Computed values

Nd3BiO6 (space group Ia-3, #206) / r2SCAN meta-GGA / unit cell volume (Z = 8): 1378 Å³
HgBe3S3Te (space group P3m1, #156) / DFT (PBEsol) / unit cell volume (8 atoms): 149.5 Å³
ST12 Si / DFT (PBEsol) / unit cell volume (12 atoms): 213.8 Å³ / volume per atom: 17.82 Å³
CaSn2F6 (space group P-1, #2) / r2SCAN+rVV10 / unit cell volume (Z = 2): 287.5 Å³
SrPtSb2 (space group Cmmm, #65) / DFT (PBEsol) / unit cell volume (Z = 2): 212.9 Å³
ordered Mg0.4Zn0.6S0.2Te0.8 (space group R3m, #160) / PET-OMat-S+D3(BJ) (machine-learned potential) / unit cell volume (hexagonal axes, 30 atoms): 835.1 Å³
Si4S7O (space group P1, #1) / r2SCAN meta-GGA / unit cell volume (12 atoms): 257.6 Å³ / volume per atom: 21.46 Å³
NaLaZr2O6 (space group Fm-3m, #225) / MACE-MPA-0 (machine-learned potential) / unit cell volume: 574.2 Å³ / number of formula units Z: 4 / volume per atom: 14.36 Å³